Simulation summary

| Crystal | Symmetry | Case | measured | Method | Remark | Result |
|---|---|---|---|---|---|---|
| TlPd2TiO5 | P2_1/c, No. 14 | - | - | r2SCAN | - | volume 12.8 Å³/atom |
| TlPbI3 | Cmcm | - | band gap = 2.3 eV | r²SCANh | - | calculated least direct gap 3.02 eV |
| CsNaPdBi2 | Cmcm | - | - | HSE06 | - | calculated band gap 0.69 eV |
| 1L-HfSe2 covered by YOF(0001) | - | - | - | r²SCAN+rVV10 | this method missed its lab check | static permittivity of the film's bulk crystal along the normal 11.3; electronic permittivity of the film's bulk crystal along the normal 3.11 |
| Mn3Co20B6 | Fm-3m | at 300 K | - | r2SCAN | - | cubic forces at classical thermal displacements percent of harmonic 15; four phonon percent of heat carrying phonons scattering 3; tunnelling percent of conductivity 5 |
| KTl2YBr6 | R3, No. 146 | - | - | r²SCAN+rVV10 | - | field gradient Vzz (K) 1.09 ×10²¹ V/m²; field gradient's asymmetry (K) 0.00; quadrupole coupling size (K) 1.60 MHz; highest NQR line (K) 0.798 MHz; field gradient Vzz (Y) 0.50 ×10²¹ V/m²; field gradient's asymmetry (Y) 0.00 |
| Nb3TeCl7 | P-3m1, No. 164 | free-standing 2D crystal, 2 layers | - | HISS | - | calculated band gap 2.01 eV |
| Hf2NbPd9 | P4/mmm, No. 123 | - | - | r2SCAN | - | net magnetic moment 0.10 μB/atom |
| TiMnTe4 | P-3m1, No. 164 | +3% biaxial strain in the (0001) plane | - | LDA (VWN) | - | density of states within about 0.2 eV of the Fermi level 0.690 states/eV per atom; spin polarisation near the Fermi level -27.00 %; largest spin moment on one atom 2.909 μB |
| HfTiAuCu | P4mm | (110) surface, 11.6 Å film | - | MS0 | - | density of states within about 0.2 eV of the Fermi level 0.662 states/eV per atom |
| Sr3Mn2O5Cl2 | I4/mmm, No. 139 | - | - | r²SCAN+U | - | field gradient Vzz (Mn) 3.98 ×10²¹ V/m²; field gradient's asymmetry (Mn) 0.00; quadrupole coupling size (Mn) 31.7 MHz; highest NQR line (Mn) 9.52 MHz; field gradient Vzz (Cl) 1.36 ×10²¹ V/m²; field gradient's asymmetry (Cl) 0.00 |
| Li2SrHfF8 | I-4, No. 82 | - | - | r2SCAN | - | energy above hull 5 meV/atom; cohesive energy 5.38 eV/atom; density 4.94 g/cm³; formation energy with spin-orbit coupling -3.846 eV/atom |
| C10H2F4 | P2_1/c, No. 14 | - | - | r²SCAN+rVV10 | - | mean Bader charge (C) 0.22 e; mean Bader charge (F) -0.68 e |
| LuCuO2 | R-3m | - | - | r²SCAN+U+rVV10 | - | density 7.82 g/cm³ |
| LaCu3O6 | Imma, No. 74 | - | - | r2SCAN | - | calculated least direct gap 0.71 eV |
| MnV(PO4)2F2 | P-1, No. 2 | - | - | r²SCAN+U | - | mean phonon frequency (Mn) 275 cm-1; mean phonon frequency (V) 359 cm-1; mean phonon frequency (P) 620 cm-1; mean phonon frequency (O) 515 cm-1; mean phonon frequency (F) 315 cm-1 |
| NiAu4Zn2 | I4/mmm, No. 139 | - | - | r2SCAN | - | quadrupole coupling size (Zn) 12.8 MHz; highest NQR line (Zn) 3.72 MHz |
| CeCl6F2 | P-1, No. 2 | - | - | r²SCAN+rVV10 | - | electron mass (at 3° from b) 14 m_e |
| Sr3O2(PO4) | Cmc2_1, No. 36 | - | - | r2SCAN | - | bulk over shear modulus 2.21; longitudinal sound speed 4.92 km/s; transverse sound speed 2.61 km/s; mean sound speed 2.92 km/s; Debye temperature 344 K; minimum lattice thermal conductivity 0.89 W/(m K) |
| InP(111)A with an Al(111) overlayer, coincidence cell 4 | - | - | Al on InP: Schottky barrier for electrons = 0.5 eV ((100) face, 300 K, n-type, chemically etched surface, I-V), Schottky barrier for holes = 1.12 eV ((100) face, 300 K, p-type, chemically etched surface, C-V) | r²SCAN+rVV10 with HSE06 band edges | this method failed a lab check: a barrier's change between two metals on one substrate | electron barrier 0.815 eV; hole barrier 0.567 eV |
| BaTiTeO6 | P-31c, No. 163 | - | - | r2SCAN | - | bulk over shear modulus 2.36; longitudinal sound speed 5.53 km/s; transverse sound speed 2.88 km/s; mean sound speed 3.22 km/s; Debye temperature 388 K; minimum lattice thermal conductivity 1.0 W/(m K) |
| Zn3Al2Si7Se4 | P-4m2, No. 115 | - | - | r2SCAN | - | calculated least direct gap 0.59 eV |
| Y2AgSe | Cmcm | - | - | r2SCAN | - | bulk modulus 76 GPa |
| V9ON8 | P-6m2, No. 187 | - | - | r2SCAN | - | shear modulus 280 GPa; Young's modulus 663 GPa |